formula & symmetry & method & remark & energy of mixing from CsF and CsCl in the Fm-3m structure [meV/atom] \\
\hline
Cs$_4$Cl$_3$F & Pm-3m & DFT (PBEsol) & doubtful: the cell and its end members may not have kept one structure & 56.26 \\